With TM, we obtain for C6H18B3Cl6N3Si3 in R3c, rhombohedral (remark: doubtful: it includes the strain energy of another functional's geometry) a formation energy of -0.59 eV/atom.